Sr(AgₓRh₁₋ₓ)₂Ge₂ (x = 0.25) (I4/mmm), random-alloy phase
functional: r²SCAN
average Ag–Ge nearest-neighbor distance: 2.59 Å
average Rh–Ge nearest-neighbor distance: 2.47 Å

Cu₃V₁.₅As₀.₅O₈ (P1̄), random-alloy phase
functional: r²SCAN
average V–O nearest-neighbor distance: 1.72 Å
average As–O nearest-neighbor distance: 1.70 Å

CaₓSc₁₋ₓCu₂Si₂ (x = 0.25) (I4/mmm), random-alloy phase
functional: r²SCAN
average Ca–Cu nearest-neighbor distance: 3.17 Å
average Ca–Si nearest-neighbor distance: 3.00 Å
average Sc–Cu nearest-neighbor distance: 3.15 Å
average Sc–Si nearest-neighbor distance: 2.95 Å

SnₓGe₁₋ₓO₂ (x = 0.381) (P4₂/mnm), random-alloy phase
functional: r²SCAN
average Sn–O nearest-neighbor distance: 2.04 Å
average Ge–O nearest-neighbor distance: 1.91 Å

CoₓRh₁₋ₓGa (x = 0.233) (Pm3̄m), random-alloy phase
functional: r²SCAN
average Co–Ga nearest-neighbor distance: 2.54 Å
average Rh–Ga nearest-neighbor distance: 2.59 Å

Ba0.7Sr1.3CuO3 (Immm), random alloy
functional: r²SCAN
average Ba–O nearest-neighbor distance: 2.71 Å
average Sr–O nearest-neighbor distance: 2.62 Å

GaₓAl₁₋ₓAs (x = 0.636) (F4̄3m), random-alloy phase
functional: r²SCAN
average Ga–As nearest-neighbor distance: 2.46 Å
average Al–As nearest-neighbor distance: 2.46 Å

(LuₓSc₁₋ₓ)₂Si₂O₇ (x = 0.65) (C2/m), random-alloy phase
functional: r²SCAN
average Lu–O nearest-neighbor distance: 2.22 Å
average Sc–O nearest-neighbor distance: 2.14 Å

Ir₁₋ₓCuₓ (x = 0.746) (Fm3̄m), random-alloy phase
functional: r²SCAN
average Ir–Ir nearest-neighbor distance: 2.60 Å
average Ir–Cu nearest-neighbor distance: 2.62 Å
average Cu–Cu nearest-neighbor distance: 2.58 Å

InₓMn₁₋ₓN (x = 0.625) (P6₃mc), random-alloy phase
functional: r²SCAN
average In–N nearest-neighbor distance: 2.16 Å
average Mn–N nearest-neighbor distance: 1.98 Å

PbₓGe₁₋ₓSe (x = 0.933) (Fm3̄m), random-alloy phase
functional: r2SCAN+rVV10
average Pb–Se nearest-neighbor distance: 3.07 Å
average Ge–Se nearest-neighbor distance: 2.97 Å

Si₁₋ₓGeₓ (x = 0.255) (Fd3̄m), random-alloy phase
functional: r²SCAN
average Si–Si nearest-neighbor distance: 2.36 Å
average Si–Ge nearest-neighbor distance: 2.40 Å
average Ge–Ge nearest-neighbor distance: 2.44 Å

Hf₂Ge₀.₅Ga₀.₅ (I4/mcm), random-alloy phase
functional: r²SCAN
average Hf–Ge nearest-neighbor distance: 2.84 Å
average Hf–Ga nearest-neighbor distance: 2.84 Å
average Ge–Ge nearest-neighbor distance: 2.67 Å
average Ge–Ga nearest-neighbor distance: 2.63 Å
average Ga–Ga nearest-neighbor distance: 2.60 Å

In0.25Dy0.75TaO4 (P2/c), random alloy
functional: r²SCAN
average In–O nearest-neighbor distance: 2.20 Å
average Dy–O nearest-neighbor distance: 2.29 Å

SrₓCa₁₋ₓV₃O₇ (x = 0.75) (Pnma), random-alloy phase
functional: r2SCAN+U
average Sr–O nearest-neighbor distance: 2.56 Å
average Ca–O nearest-neighbor distance: 2.46 Å

RuAl0.5Ga0.5 (Pm-3m), random alloy
functional: r²SCAN
average Ru–Al nearest-neighbor distance: 2.59 Å
average Ru–Ga nearest-neighbor distance: 2.59 Å

LaVₓCr₁₋ₓO₃ (x = 0.25) (Pnma), random-alloy phase
functional: r2SCAN+U
average V–O nearest-neighbor distance: 2.00 Å
average Cr–O nearest-neighbor distance: 1.98 Å

Ti0.103Zr0.897S2 (P-3m1), random alloy
functional: r2SCAN+rVV10
average Ti–S nearest-neighbor distance: 2.46 Å
average Zr–S nearest-neighbor distance: 2.56 Å

V0.25Lu0.75B2 (P6/mmm), random alloy
functional: r²SCAN
average V–B nearest-neighbor distance: 2.50 Å
average Lu–B nearest-neighbor distance: 2.56 Å

CuₓAg₁₋ₓAlS₂ (x = 0.75) (I4̄2d), random-alloy phase
functional: r²SCAN
average Cu–S nearest-neighbor distance: 2.32 Å
average Ag–S nearest-neighbor distance: 2.51 Å

GdₓBi₁₋ₓVO₄ (x = 0.75) (I4₁/amd), random-alloy phase
functional: r²SCAN
average Gd–O nearest-neighbor distance: 2.41 Å
average Bi–O nearest-neighbor distance: 2.44 Å

Nb3Te3S (P63/m), random alloy
functional: r2SCAN+rVV10
average Nb–Te nearest-neighbor distance: 2.84 Å
average Nb–S nearest-neighbor distance: 2.63 Å

(InₓAl₁₋ₓ)₂O₃ (x = 0.625) (R3̄c), random-alloy phase
functional: r²SCAN
average In–O nearest-neighbor distance: 2.18 Å
average Al–O nearest-neighbor distance: 1.99 Å

NiₓMg₁₋ₓTa₂O₆ (x = 0.083) (P4₂/mnm), random-alloy phase
functional: r2SCAN+U
average Ni–O nearest-neighbor distance: 2.09 Å
average Mg–O nearest-neighbor distance: 2.09 Å